Formula	Symmetry	Functional	Energy gain ΔE of the lowest spin order identified, collinear or noncollinear, vs. the candidate's own order [meV per magnetic atom]	Energy lowering due to spin noncollinearity with the structure frozen [meV per magnetic atom]	Angle between moments on the nearest non-collinearly aligned neighbours [degrees]	Noncollinear stabilization energy relative to the most stable collinear configuration [meV per magnetic atom]	Energy lowering from the most stable planar or collinear to a non-coplanar spin structure [meV per magnetic atom]	ΔE = E(FM) − E(lowest order, noncollinear included) [meV per magnetic atom]
Fe<sub>2</sub>MoO<sub>6</sub>	Cmc2<sub>1</sub>	r²SCAN+U	11.1	9.0	103	11.1	0.0	189